DFT results

1. Mg2CdSeS2 (Cmc2_1, orthorhombic), cadmium vacancy (V(Cd)): r2SCAN+rVV10 with HSE06 band edges zero-phonon line energy E_ZPL for capture of an electron by the defect with charge -1 1.76 eV, relaxation energy for electron capture in charge state -1 0.41 eV, average phonon energy ⟨ħω⟩ for electron trapping at a defect of charge -1 32 meV, lower limit of the Huang-Rhys parameter for electron capture at q = -1 12.7, classical barrier height E_b for radiationless electron capture at defect charge -1 1.13 eV, E_em (radiative e⁻ capture, initial charge -1) 1.35 eV
2. ordered Mg0.25Zn0.75S (P-43m, cubic), magnesium vacancy (V(Mg)): r2SCAN with HSE06 band edges (remark: further charges may be stable) zero-phonon line energy E_ZPL for capture of an electron by the defect with charge -1 1.97 eV, relaxation energy for electron capture in charge state -1 0.54 eV, average phonon energy ⟨ħω⟩ for electron trapping at a defect of charge -1 25 meV, lower limit of the Huang-Rhys parameter for electron capture at q = -1 21.6, classical barrier height E_b for radiationless electron capture at defect charge -1 0.96 eV, E_em (radiative e⁻ capture, initial charge -1) 1.43 eV
3. 2H-WSe2, boron on the selenium site (B(Se)): r2SCAN+rVV10 with HSE06 band edges zero-phonon line energy E_ZPL for capture of an electron by the defect with charge 0 1.25 eV, relaxation energy for electron capture in charge state 0 0.10 eV, average phonon energy ⟨ħω⟩ for electron trapping at a defect of charge 0 45 meV, lower limit of the Huang-Rhys parameter for electron capture at q = 0 2.2, classical barrier height E_b for radiationless electron capture at defect charge 0 3.31 eV, E_em (radiative e⁻ capture, initial charge 0) 1.15 eV
4. TiSn3O8 (Immm, orthorhombic), aluminum on the tin site (Al(Sn)), Wyckoff position 2b at (0, 0.5, 0.5): hybrid DFT (HSE06) zero-phonon line energy E_ZPL for capture of an electron by the defect with charge 0 3.16 eV, relaxation energy for electron capture in charge state 0 1.45 eV, average phonon energy ⟨ħω⟩ for electron trapping at a defect of charge 0 53 meV, lower limit of the Huang-Rhys parameter for electron capture at q = 0 27.1, classical barrier height E_b for radiationless electron capture at defect charge 0 0.51 eV, E_em (radiative e⁻ capture, initial charge 0) 1.72 eV
5. Mg4CdS5 (I-4m2), Li on Mg's site, site 4e at 0 0 0.4: r2SCAN with HSE06 band edges zero-phonon line energy E_ZPL for capture of an electron by the defect with charge 0 2.69 eV, relaxation energy for electron capture in charge state 0 0.87 eV, average phonon energy ⟨ħω⟩ for electron trapping at a defect of charge 0 32 meV, lower limit of the Huang-Rhys parameter for electron capture at q = 0 27.0, classical barrier height E_b for radiationless electron capture at defect charge 0 0.96 eV, E_em (radiative e⁻ capture, initial charge 0) 1.82 eV
6. cubic Y2O3 (Ia-3, cubic), carbon on the oxygen site (C(O)): r2SCAN with HSE06 band edges (remark: further charges may be stable) 0–0 transition energy for hole capture starting from charge state 0 2.86 eV, reorganization energy for hole capture by the q = 0 defect 1.56 eV, average vibrational quantum for hole capture by a center of charge 0 31 meV, lower bound on the electron–phonon coupling strength (Huang–Rhys S) for hole capture at defect charge 0 50.9, classical barrier for nonradiative hole capture in charge state 0 0.27 eV, free-to-bound emission peak (radiative hole capture, initial q = 0) 1.30 eV
7. Cs3Y(PO4)2 (P2_1, monoclinic), oxygen vacancy (V(O)), Wyckoff site 2a, x = 0.43, y = 0.32, z = 0.99: r2SCAN with HSE06 band edges (remark: further charges may be stable) zero-phonon line energy E_ZPL for capture of an electron by the defect with charge +2 3.36 eV, relaxation energy for electron capture in charge state +2 2.59 eV, average phonon energy ⟨ħω⟩ for electron trapping at a defect of charge +2 11 meV, lower limit of the Huang-Rhys parameter for electron capture at q = +2 241.5, classical barrier height E_b for radiationless electron capture at defect charge +2 0.06 eV
8. O1-NiO2 (P-3m1, trigonal), gadolinium on the nickel site (Gd(Ni)): r2SCAN+rVV10 with HSE06 band edges 0–0 transition energy for hole capture starting from charge state -1 1.67 eV, reorganization energy for hole capture by the q = -1 defect 0.14 eV, average vibrational quantum for hole capture by a center of charge -1 27 meV, lower bound on the electron–phonon coupling strength (Huang–Rhys S) for hole capture at defect charge -1 5.3, classical barrier for nonradiative hole capture in charge state -1 4.02 eV, free-to-bound emission peak (radiative hole capture, initial q = -1) 1.52 eV